{"formula": "CuAl2-type NiTa2", "xc": "r²SCAN", "cell volume V (12 atoms) [Å³]": 185.4, "volume per atom [Å³]": 15.45}
{"formula": "AlGa6Sb7", "sg": "R3m", "xc": "LDA", "cell volume V (hexagonal axes, 42 atoms) [Å³]": 1171}
{"formula": "CeNaCs2Br6", "sg": "Fm-3m", "xc": "r2SCAN+U", "cell volume V [Å³]": 1540, "number of atoms in the cell": 40}
{"formula": "Ta2Si3C4Ge", "sg": "I-4m2", "xc": "r²SCAN", "cell volume V [Å³]": 272.9, "number of formula units Z": 2}
{"formula": "chalcopyrite CuBSe2", "xc": "r²SCAN", "cell volume V [Å³]": 270.5, "number of atoms in the cell": 16, "volume per atom [Å³]": 16.91}
{"formula": "cubic RbCdCl3", "sg": "Pm-3m", "xc": "GGA-PBE", "cell volume V (Z = 1) [Å³]": 146.3, "volume per atom [Å³]": 29.26}
{"formula": "PtTl4", "sg": "Im-3m", "xc": "LDA", "cell volume V (10 atoms) [Å³]": 266.1}
{"formula": "NbTaLiNaO6", "sg": "R3", "xc": "GGA-PBEsol", "cell volume V (hexagonal axes) [Å³]": 340.4, "number of formula units Z": 3}
{"formula": "Cs3As5O9", "sg": "P31m", "xc": "GGA-PBE", "cell volume V (Z = 1) [Å³]": 411.2}
{"formula": "ZnSbInS4", "sg": "Imma", "xc": "GGA-PBEsol", "cell volume V [Å³]": 621.0, "number of atoms in the cell": 28}
{"formula": "PbGe4C5", "sg": "R3m", "xc": "GFN1-xTB (tight binding)", "cell volume V (hexagonal axes, Z = 3) [Å³]": 398.0}
{"formula": "ordered Ga0.6Al0.4Sb", "sg": "Imm2", "xc": "PET-MAD-S 1.6 (machine-learned potential)", "cell volume V [Å³]": 583.5, "number of atoms in the cell": 20}
{"formula": "BiSF", "sg": "Pnma", "xc": "r2SCAN+rVV10", "cell volume V [Å³]": 223.9, "number of formula units Z": 4}
{"formula": "Pd4Pt2Cu2Fe", "sg": "Imm2", "xc": "GGA-PBEsol", "cell volume V (Z = 2) [Å³]": 247.5}
{"formula": "MgCo6Ge3Si3", "sg": "P-6m2", "xc": "PET-OMAD-S (machine-learned potential)", "cell volume V [Å³]": 157.0, "number of formula units Z": 1}
{"formula": "Pd5CoGeSi2", "sg": "Amm2", "xc": "GGA-PBE", "cell volume V (Z = 2) [Å³]": 258.0}